{"formula": "B4NAsSb2", "sg": "Amm2, No. 38", "xc": "DFT-r2SCAN", "unit cell volume [Å³]": 222.3, "number of formula units Z": 2}
{"formula": "NaZnSb", "sg": "P4/nmm, No. 129", "xc": "DFT-r2SCAN", "conventional cell volume [Å³]": 145.1, "number of formula units Z": 2}
{"formula": "Cu3Au-type PtNi3", "xc": "MACE-MPA-0 (machine-learned potential)", "cell volume V (Z = 1) [Å³]": 48.85}
{"formula": "TaAsP", "sg": "Cm, No. 8", "xc": "DFT-r2SCAN", "volume of the unit cell [Å³]": 203.8, "number of atoms in the cell": 12, "volume per atom [Å³]": 16.98}
{"formula": "Ba3HfTi2O9", "sg": "P-3m1, No. 164", "xc": "mBEEF", "volume of the unit cell [Å³]": 199.8, "number of formula units Z": 1}
{"formula": "V6IrPd", "sg": "Pm-3, No. 200", "xc": "DFT-r2SCAN", "unit cell volume (Z = 1) [Å³]": 108.2}
{"formula": "CuTa2Se4", "sg": "Pmc2_1, No. 26", "xc": "DFT-r2SCAN", "unit cell volume (Z = 2) [Å³]": 290.4, "volume per atom [Å³]": 20.74}
{"formula": "Al3InP2As2", "sg": "Pmm2, No. 25", "xc": "DFT-r2SCAN", "volume of the unit cell [Å³]": 183.0, "number of formula units Z": 1}
{"formula": "HgCN2", "sg": "P2_1/c, No. 14", "xc": "rVV10", "cell volume V [Å³]": 251.9, "number of atoms in the cell": 16}
{"formula": "K2Li4SbAs", "sg": "Pmm2, No. 25", "xc": "SCAN", "unit-cell volume [Å³]": 203.2, "number of formula units Z": 1}
{"formula": "CsBrF2", "sg": "R-3m, No. 166", "xc": "DFT-PBEsol", "volume of the conventional unit cell (hexagonal axes) [Å³]": 368.0, "number of formula units Z": 3}
{"formula": "Ba3MnO4(PO4)", "sg": "R3m, No. 160", "xc": "DFT-HSE06", "unit cell volume (hexagonal axes) [Å³]": 593.6, "number of atoms in the cell": 39, "volume per atom [Å³]": 15.22}
{"formula": "Li8Al", "sg": "I4/mmm", "xc": "DFT-PBEsol", "conventional cell volume [Å³]": 330.9, "number of atoms in the cell": 18}
{"formula": "GeSi3", "sg": "R-3m, No. 166", "xc": "GFN1-xTB (tight binding)", "unit-cell volume (hexagonal axes) [Å³]": 540.9, "number of formula units Z": 6}
{"formula": "LaCoSi2", "sg": "Cmcm, No. 63", "xc": "DFT-r2SCAN", "unit cell volume (Z = 4) [Å³]": 287.2}
{"formula": "Mg7Bi", "sg": "P-6m2, No. 187", "xc": "r²SCAN+rVV10", "unit-cell volume [Å³]": 185.7, "number of atoms in the cell": 8, "volume per atom [Å³]": 23.21}
{"formula": "Al4SiC4", "sg": "Pnma, No. 62", "xc": "r²SCAN+rVV10", "cell volume V [Å³]": 400.7, "number of atoms in the cell": 36}
{"formula": "SrHgCd2GeS6", "sg": "Cc", "xc": "DFT-HSE06", "unit cell volume [Å³]": 1147, "number of atoms in the cell": 44}
{"formula": "NbMnAs", "sg": "P-62m", "xc": "DFT-r2SCAN", "conventional cell volume [Å³]": 136.3, "number of formula units Z": 3}
{"formula": "NaRhF6", "sg": "R-3", "xc": "DFT-PBEsol", "unit-cell volume (hexagonal axes, Z = 3) [Å³]": 368.4}
{"formula": "La4IrSn", "sg": "C2/c, No. 15", "xc": "DFT-r2SCAN", "cell volume V (24 atoms) [Å³]": 767.8}
{"formula": "TaMoO4", "sg": "I4_1md, No. 109", "xc": "r²SCAN+U", "unit cell volume (Z = 4) [Å³]": 288.5, "volume per atom [Å³]": 12.02}
{"formula": "BaPbTi2O6", "sg": "P4mm, No. 99", "xc": "SevenNet-l3i5+D3(BJ) (machine-learned potential)", "cell volume V (10 atoms) [Å³]": 129.2}
{"formula": "Ni2Mn3O8", "sg": "R3m", "xc": "DFT-r2SCAN", "cell volume V (hexagonal axes) [Å³]": 408.7, "number of atoms in the cell": 39, "volume per atom [Å³]": 10.48}